DFT results

When Ag2PdSn (P4/mmm, tetragonal) is calculated with PET-OMAD-S (machine-learned potential), the mean coefficient of linear thermal expansion at T = 300 K is 19.77 ×10⁻⁶ K⁻¹, the Grüneisen coefficient at a temperature of 300 K is 2.868, the heat capacity at constant pressure (300 K) is 102.52 J/(mol K) and the S at 298.15 K is 180.52 J/(mol K). When CaTeO3 (P21, monoclinic) is calculated with r2SCAN, harmonic, at constant volume, the molar heat capacity at constant volume at 298 K (harmonic, r²SCAN) is 99.0 J/(mol K).